Simulation summary

Formula & Space group & Functional & Result \\
\hline
Co2 Ge4 Sc1 & Pnma, #62 & r2SCAN meta-GGA & ⟨V$_{Bader}$⟩(Sc) 10.8 Å3; ⟨V$_{Bader}$⟩(Co) 13.0 Å3; ⟨V$_{Bader}$⟩(Ge) 16.4 Å3 \\
Ti5Ni4Zn & P4/mmm & r2SCAN meta-GGA & ⟨V$_{Bader}$⟩(Ti) 10.7 Å3; ⟨V$_{Bader}$⟩(Ni) 16.6 Å3; ⟨V$_{Bader}$⟩(Zn) 19.1 Å3 \\
Ga3 In1 Sn3 & R-3, #148 & r2SCAN meta-GGA & ⟨V$_{Bader}$⟩(In) 23.7 Å3; ⟨V$_{Bader}$⟩(Ga) 20.7 Å3; ⟨V$_{Bader}$⟩(Sn) 27.5 Å3 \\
Au2 Zr1 & I4/mmm, #139 & r2SCAN meta-GGA & ⟨V$_{Bader}$⟩(Zr) 13.5 Å3; ⟨V$_{Bader}$⟩(Au) 21.4 Å3 \\
F1 Si1 Sr1 & R-3m, #166 & r2SCAN meta-GGA & ⟨V$_{Bader}$⟩(Sr) 18.0 Å3; ⟨V$_{Bader}$⟩(Si) 26.4 Å3; ⟨V$_{Bader}$⟩(F) 15.8 Å3 \\
Au3 Ca4 Pd2 & P-3m1, #164 & r2SCAN meta-GGA & ⟨V$_{Bader}$⟩(Ca) 13.7 Å3; ⟨V$_{Bader}$⟩(Pd) 28.7 Å3; ⟨V$_{Bader}$⟩(Au) 28.6 Å3 \\
Ga1 Nb1 Ni6 & P-6m2, #187 & r2SCAN meta-GGA & ⟨V$_{Bader}$⟩(Nb) 12.2 Å3; ⟨V$_{Bader}$⟩(Ni) 11.5 Å3; ⟨V$_{Bader}$⟩(Ga) 11.2 Å3 \\
Co1 Hf3 Te2 Y3 & P-62m, #189 & r2SCAN meta-GGA & ⟨V$_{Bader}$⟩(Y) 17.2 Å3; ⟨V$_{Bader}$⟩(Hf) 22.4 Å3; ⟨V$_{Bader}$⟩(Co) 24.0 Å3; ⟨V$_{Bader}$⟩(Te) 35.4 Å3 \\
KLa(SO4)2·H2O & P3221 & r2SCAN meta-GGA & ⟨V$_{Bader}$⟩(K) 18.1 Å3; ⟨V$_{Bader}$⟩(La) 17.9 Å3; ⟨V$_{Bader}$⟩(H) 2.4 Å3; ⟨V$_{Bader}$⟩(S) 3.5 Å3; ⟨V$_{Bader}$⟩(O) 16.3 Å3 \\
C$_{12}$H$_{14}$Cl$_{2}$N$_{2}$OSZn & P-1, #2 & r2SCAN+rVV10 & ⟨V$_{Bader}$⟩(Cl) 33.4 Å3 \\
O9 Ru3 Sr1 & P2$_{1}$/m, #11 & r2SCAN meta-GGA & ⟨V$_{Bader}$⟩(Sr) 15.5 Å3; ⟨V$_{Bader}$⟩(Ru) 9.8 Å3; ⟨V$_{Bader}$⟩(O) 12.6 Å3 \\
Ag1 In4 Pt1 & P4/mmm, #123 & r2SCAN meta-GGA & ⟨V$_{Bader}$⟩(Pt) 25.7 Å3; ⟨V$_{Bader}$⟩(Ag) 22.7 Å3; ⟨V$_{Bader}$⟩(In) 22.2 Å3 \\
C18H13NO2 & P-1 & r2SCAN+rVV10 & ⟨V$_{Bader}$⟩(C) 10.0 Å3; ⟨V$_{Bader}$⟩(H) 6.5 Å3; ⟨V$_{Bader}$⟩(O) 19.1 Å3; ⟨V$_{Bader}$⟩(N) 11.2 Å3 \\
Rb1 S6 Ta1 U1 & P312, #149 & r2SCAN+rVV10 & ⟨V$_{Bader}$⟩(Rb) 29.4 Å3; ⟨V$_{Bader}$⟩(U) 17.3 Å3; ⟨V$_{Bader}$⟩(Ta) 11.9 Å3; ⟨V$_{Bader}$⟩(S) 32.7 Å3 \\
S2 Si1 & I2$_{1}$2$_{1}$2$_{1}$, #24 & r2SCAN meta-GGA & ⟨V$_{Bader}$⟩(Si) 6.0 Å3; ⟨V$_{Bader}$⟩(S) 29.4 Å3 \\
Ce3 K3 Se8 Ti1 & R-3m, #166 & r2SCAN+rVV10 & ⟨V$_{Bader}$⟩(K) 22.0 Å3; ⟨V$_{Bader}$⟩(Ce) 21.5 Å3; ⟨V$_{Bader}$⟩(Ti) 10.3 Å3; ⟨V$_{Bader}$⟩(Se) 38.9 Å3 \\
Mn1 Si1 Yb1 & Pnma, #62 & r2SCAN meta-GGA & ⟨V$_{Bader}$⟩(Yb) 16.3 Å3; ⟨V$_{Bader}$⟩(Mn) 15.7 Å3; ⟨V$_{Bader}$⟩(Si) 25.4 Å3 \\
Co2 Cr1 Zn1 & P4/mmm, #123 & r2SCAN meta-GGA & ⟨V$_{Bader}$⟩(Cr) 10.2 Å3; ⟨V$_{Bader}$⟩(Co) 12.5 Å3; ⟨V$_{Bader}$⟩(Zn) 11.8 Å3 \\
NaAlSi & P4/nmm & r2SCAN meta-GGA & ⟨V$_{Bader}$⟩(Na) 10.3 Å3; ⟨V$_{Bader}$⟩(Al) 8.4 Å3; ⟨V$_{Bader}$⟩(Si) 43.1 Å3 \\
Sr2MnBr6 & P21/c & r2SCAN+U+rVV10 & ⟨V$_{Bader}$⟩(Sr) 19.2 Å3; ⟨V$_{Bader}$⟩(Mn) 12.0 Å3; ⟨V$_{Bader}$⟩(Br) 35.8 Å3 \\
Cr1 Ge1 Rh2 & I4/mmm, #139 & r2SCAN meta-GGA & ⟨V$_{Bader}$⟩(Rh) 15.8 Å3; ⟨V$_{Bader}$⟩(Cr) 9.7 Å3; ⟨V$_{Bader}$⟩(Ge) 13.1 Å3 \\
Ce1 Na3 S6 Sb2 & C2/m, #12 & r2SCAN meta-GGA & ⟨V$_{Bader}$⟩(Na) 9.6 Å3; ⟨V$_{Bader}$⟩(Ce) 20.3 Å3; ⟨V$_{Bader}$⟩(Sb) 20.3 Å3; ⟨V$_{Bader}$⟩(S) 32.1 Å3 \\
Al9 Fe2 Sr1 & P6/mmm, #191 & r2SCAN meta-GGA & ⟨V$_{Bader}$⟩(Sr) 20.8 Å3; ⟨V$_{Bader}$⟩(Fe) 34.5 Å3; ⟨V$_{Bader}$⟩(Al) 13.6 Å3 \\
Au5 In4 Ni1 & C2/m, #12 & r2SCAN meta-GGA & ⟨V$_{Bader}$⟩(Ni) 15.1 Å3; ⟨V$_{Bader}$⟩(Au) 22.4 Å3; ⟨V$_{Bader}$⟩(In) 19.3 Å3 \\